Crystal  Symmetry  Case  Method  Remark  Result
TaMnFeGe  F-43m  holes  r2SCAN with spin–orbit coupling  The undoped crystal's own electrons and holes change the coefficient by 10 μV/K or more up to 10¹⁸ per cm³ at 600 K and up to 10¹⁹ at 900 K, and the second set's often at heavier doping and lower temperature too. Those values hang on the gap, and on giving electrons and holes the same relaxation time. HSE06 gives these bands a gap of 1.21 eV  maximum power factor per unit relaxation time (PF/τ) at 300 K 8.4 ×10¹⁰ W/(m K² s); maximum power factor per unit relaxation time (PF/τ) at 600 K 27 ×10¹⁰ W/(m K² s); maximum power factor per unit relaxation time (PF/τ) at 900 K 56 ×10¹⁰ W/(m K² s)
As4Si3  P-43m  -  PBEsol  -  calculated E_g (direct) 0.458 eV